{"formula": "lithiomarsturite (LiCa2Mn2Si5O14(OH))", "xc": "r²SCAN+U", "shear modulus G [GPa]": 53.9, "modulus of elasticity [GPa]": 137, "Poisson's ratio σ": 0.27, "density [g/cm³]": 3.25, "bulk modulus under hydrostatic loading [GPa]": 99.1, "universal elastic anisotropy (A_U)": 0.53, "observed": "density = 3.32 g/cm³ (lithiomarsturite, measured specific gravity, natural sample)"}
{"formula": "FeCoSb4", "sg": "P2/m", "xc": "r2SCAN", "shear modulus G [GPa]": 70.3, "modulus of elasticity [GPa]": 167, "Poisson's ratio σ": 0.19, "density [g/cm³]": 8.19, "bulk modulus under hydrostatic loading [GPa]": 85.8, "universal elastic anisotropy (A_U)": 1.1}
{"formula": "Zr4CuC2N", "sg": "R-3m", "xc": "r2SCAN", "shear modulus G [GPa]": 112, "modulus of elasticity [GPa]": 279, "Poisson's ratio σ": 0.24, "density [g/cm³]": 6.82, "bulk modulus under hydrostatic loading [GPa]": 180, "universal elastic anisotropy (A_U)": 0.42}
{"formula": "SrLaPSe", "sg": "R3m", "xc": "r²SCAN+rVV10", "shear modulus G [GPa]": 37.4, "modulus of elasticity [GPa]": 92.5, "Poisson's ratio σ": 0.24, "density [g/cm³]": 4.78, "bulk modulus under hydrostatic loading [GPa]": 58.6, "universal elastic anisotropy (A_U)": 0.51}
{"formula": "La3Rh9B2As", "sg": "P-3m1", "xc": "r2SCAN", "shear modulus G [GPa]": 23.6, "modulus of elasticity [GPa]": 67.4, "Poisson's ratio σ": 0.43, "density [g/cm³]": 9.57, "bulk modulus under hydrostatic loading [GPa]": 162, "universal elastic anisotropy (A_U)": 31}
{"formula": "TaSb3O8", "sg": "Pc", "xc": "r2SCAN", "shear modulus G [GPa]": 70.1, "modulus of elasticity [GPa]": 167, "Poisson's ratio σ": 0.19, "density [g/cm³]": 7.00, "bulk modulus under hydrostatic loading [GPa]": 90.7, "universal elastic anisotropy (A_U)": 0.56}
{"formula": "CoFe3In4O12", "sg": "P21/m", "xc": "r²SCAN+U", "shear modulus G [GPa]": 74, "modulus of elasticity [GPa]": 197}
{"formula": "lanthanum copper oxide (LaCuO3)", "sg": "R-3c", "xc": "r²SCAN+U", "shear modulus G [GPa]": 70, "modulus of elasticity [GPa]": 186}
{"formula": "C20H18N4NiO6", "sg": "P-1", "xc": "r²SCAN+rVV10", "shear modulus G [GPa]": 11.7, "modulus of elasticity [GPa]": 30.2, "Poisson's ratio σ": 0.29, "density [g/cm³]": 1.80, "bulk modulus under hydrostatic loading [GPa]": 19.6, "universal elastic anisotropy (A_U)": 5.0}
{"formula": "MgMnGeO4", "sg": "Pnma", "xc": "r²SCAN+U", "shear modulus G [GPa]": 56, "modulus of elasticity [GPa]": 146}
{"formula": "hafnium tantalum carbide (HfTaC)", "sg": "Pnma", "xc": "r2SCAN", "shear modulus G [GPa]": 133, "modulus of elasticity [GPa]": 330, "Poisson's ratio σ": 0.24, "density [g/cm³]": 13.8, "bulk modulus under hydrostatic loading [GPa]": 212, "universal elastic anisotropy (A_U)": 0.11}
{"formula": "platinum boride (Pt2B)", "sg": "Pnnm", "xc": "r2SCAN", "shear modulus G [GPa]": 62.9, "modulus of elasticity [GPa]": 174, "Poisson's ratio σ": 0.38, "density [g/cm³]": 17, "bulk modulus under hydrostatic loading [GPa]": 241, "universal elastic anisotropy (A_U)": 1.1}